[r²SCAN] MnCo2Ga4 (No. 123), dilute Cu solute (remark: it replaces Co; with a chemical potential of -0.31 eV for the replaced atom): heat of solution with respect to the pure elemental solute = -0.38 eV
[r2SCAN+rVV10] a-Si26.4Al9.3O59.1N5.1 (remark: a learned potential made the glass; this method failed its lab check; its conductivities tend to be low): harmonic Allen-Feldman heat conductivity at 300 K = 0.931 W/m-K, Dth at 300 K = 0.523 mm²/s
[PBEsol] RbBaP (No. 216) (remark: doubtful): total (electronic + ionic) dielectric constant = 11.1
[r²SCAN] Al3Ni on amorphous ZrO2 (remark: a learned potential made the glass; this method failed a lab check: effective work function on HfO₂): effective work function = 3.654 eV
[TM] AgZn2InS4 (I-42m): volume per atom = 21.7 Å^3/atom
[HSE06] Ru2CoPt4Cu (No. 123), (001) in-plane biaxial strain of -1.5%: average DOS within approximately ±0.2 eV of the Fermi level = 0.529 states/eV per atom, spin polarisation near the Fermi level = 3.58 %, maximum spin magnetic moment on a single atom = 2.402 μB
[r2SCAN+rVV10] K2In7Bi (No. 115): E_f = -0.22 eV per atom
[r2SCAN+rVV10] Sr3Pb3SnS8 (No. 166): volume per atom = 27.9 Å^3/atom
[HSE06] K2Cu2SnTe4 (No. 42): calculated minimum vertical gap between the valence and conduction bands = 0.85 eV, calculated band gap in the presence of spin-orbit coupling = 0.69 eV
[r2SCAN with HSE06's shift] amorphous Sb31Te62Se7 (remark: a learned potential made the glass): refractive index at 1550 nm = 4.942
[PBEsol] MgAl2Si2 (No. 164): phonon resistivity ρph perpendicular to c at T = 300 K = 45.62 μΩ-cm, phonon-limited electrical resistivity ρc at 300 K = 46.66 μΩ-cm, EPC constant λ = 0.394, average distance an electron travels between collisions at 300 K = 8.293 nm
[MS-PBEl] Hg3AlSn4 (Cmmm): calculated electronic band gap = 0.00 eV
[LDA] MgAg6Al (No. 123): average DOS within approximately ±0.4 eV of the Fermi level = 0.284 states/eV per atom
[HSE06] LaLuZrGa2 (No. 119): volume per atom = 25.2 Å^3/atom
[r2SCAN+rVV10 with HSE06 band edges] CaMg2Bi2 (P-3m1), Mg vacancy, in the growth that favours it most: defect formation energy with EF halfway between the VBM and CBM = 0.45 eV
[HSE06+D3(BJ)] ZrSn2Se6 (No. 148): calculated electronic band gap = 0.56 eV